{"compound": "cubic Sc2O3", "system": "C incorporated on the O sublattice (C_O), at the chemical potential limit most favorable to the defect", "method": "r2SCAN with HSE06 band edges", "defect formation energy at the valence band maximum (q = +4) [eV]": -6.90, "defect formation energy at the valence band maximum (q = +3) [eV]": -4.45, "defect formation energy at the valence band maximum (q = +2) [eV]": -1.93, "defect formation energy at the valence band maximum (q = +1) [eV]": 0.94, "defect formation energy at the valence band maximum (q = -1) [eV]": 7.15, "defect formation energy at the valence band maximum (q = -2) [eV]": 10.96}
{"compound": "intermetallic InMnSn", "space_group": "P4/nmm", "method": "HSE", "formation energy [eV/atom]": -0.04}
{"compound": "ytterbium aluminum chloride (YbAl2Cl8)", "space_group": "I41/acd", "method": "r2SCAN+rVV10", "DOS effective mass md* of the conduction band [m0]": 0.45, "conduction band effective density of states Nc at 300 K [per cm³]": 7.5e+18, "E_CB2 − E_CB1 [eV]": 0.68, "VB1–VB2 splitting [eV]": 0.00}
{"compound": "(100) Ni1 O4 Sb2 surface", "space_group": "P42/mbc", "system": "terminated by SbO2 (out of Sb2O2) over Sb (out of Sb2O2) and O", "method": "r2SCAN+U", "surface energy γ [J/m²]": 0.49}
{"compound": "RbLiHfF6", "space_group": "P-31c", "method": "r²SCAN", "average net Bader charge per Rb atom [e]": 0.94, "average net Bader charge per Li atom [e]": 0.92, "average net Bader charge per Hf atom [e]": 2.89, "average net Bader charge per F atom [e]": -0.79}
{"compound": "H1 P1 Rb1 S3", "space_group": "C2/m", "method": "r2SCAN shifted to the HSE06 gap", "refractive index along the b axis at 589 nm": 2.06, "refractive index at 589 nm in a direction 7° from the a axis": 2.11, "refractive index n for 589 nm light polarised almost normal to the a–b plane": 2.27}
{"compound": "Na1 P2 Pr1 S6", "space_group": "P21/c", "method": "r²SCAN", "stiffness matrix element C11 [GPa]": 35.8, "stiffness matrix element C12 [GPa]": 17.0, "stiffness matrix element C13 [GPa]": 20.8, "stiffness matrix element C22 [GPa]": 51.5, "stiffness matrix element C23 [GPa]": 28.2, "stiffness matrix element C33 [GPa]": 56.9}
{"compound": "BiAlO3", "space_group": "Pmc21", "system": "at 300 K", "method": "r²SCAN", "phonon frequency below which 50% of the heat is carried for a grain size of 100 nm [cm⁻¹]": 81, "phonon frequency below which 90% of the heat is carried for a grain size of 100 nm [cm⁻¹]": 426}